DFT results

PET-MAD-S 1.6 (machine-learned potential) run on Ge (germanium) (space group P4₃2₁2, No. 96) finished: volume of the conventional unit cell = 250.2 Å³, number of atoms in the cell = 12
r2SCAN+D4 run on POBr₃ (phosphoryl tribromide) (space group Pnma, No. 62) finished: unit-cell volume (Z = 4) = 561.4 Å³
r2SCAN run on dhcp aluminium (space group P6₃/mmc, No. 194) finished: unit cell volume = 63.71 Å³, number of atoms in the cell = 4, volume per atom = 15.93 Å³
LDA run on CsCl-type ZrCu finished: cell volume V (Z = 1) = 32.12 Å³
HSE06 run on Ba₂CsO₆At (space group R3̄, No. 148) finished: conventional cell volume (hexagonal axes) = 597.2 Å³, number of atoms in the cell = 30, volume per atom = 19.91 Å³
r2SCAN run on Ba₃Pb₂B₃O₉Cl (space group C222₁, No. 20) finished: unit cell volume (Z = 4) = 1202 Å³, volume per atom = 16.70 Å³
r2SCAN run on FeWO₄ (ferrous tungstate) (space group P1̄, No. 2) finished: unit cell volume = 131.9 Å³, number of atoms in the cell = 12
r2SCAN run on Pt₂La₃Ge₂ (space group Immm, No. 71) finished: volume of the conventional unit cell (Z = 2) = 356.5 Å³, volume per atom = 25.47 Å³
PET-OMat-S (machine-learned potential) run on cubic perovskite calcium metastannate finished: unit cell volume = 67.27 Å³, number of formula units Z = 1, volume per atom = 13.45 Å³
optB88-vdW run on CuLiHBr (space group P3m1, No. 156) finished: unit cell volume (Z = 1) = 62.25 Å³, volume per atom = 15.56 Å³
PBEsol run on TiZrZn₂O₆ (space group R3, No. 146) finished: unit cell volume (hexagonal axes) = 338.9 Å³, number of formula units Z = 3
HSE12s run on LaFeCoP2 (space group I-4m2) finished: unit cell volume (10 atoms) = 152.7 Å³
r2SCAN run on Al₂CoY₆ (space group Imm2, No. 44) finished: unit cell volume = 952.2 Å³, number of atoms in the cell = 36
SevenNet-l3i5 (machine-learned potential) run on HfZrO4 (space group P212121) finished: unit cell volume (24 atoms) = 287.3 Å³
r2SCAN run on CaSrTeO₅ (space group Cm, No. 8) finished: volume of the unit cell = 253.0 Å³, number of atoms in the cell = 16
r2SCAN run on tetragonal caesium pertechnetate finished: unit cell volume = 507.9 Å³, number of formula units Z = 4